[r²SCAN] NaSbSCl2 (Cmcm): total magnetization per formula unit = 0.00 μ_B
[r²SCAN] Ta3OsSi3 (Cmcm): total magnetic moment = 0.00 μB/formula unit
[BEEF-vdW] Fe4CoPd2Ni (I4/mmm) (remark: another spin order may be lower): total magnetic moment per formula unit = 13.81 μB
[r²SCAN] Sc3OsAl5 (P-62m): magnetic moment per formula unit = 0.00 μB
[HSE] Sr3Ru2O7 (I4/mmm): net magnetic moment = 4.00 μB per formula unit
[r²SCAN] Mn2Co4GeP (I41/amd): magnetic moment per formula unit = 11.00 μB
[GGA-PBEsol] Cr2Co3Ni3S8 (F222) (remark: another spin order may be lower): magnetic moment = 3.44 μB/formula unit
[r²SCAN] HgBe5I12 (C2): total spin moment = 0.00 μB per formula unit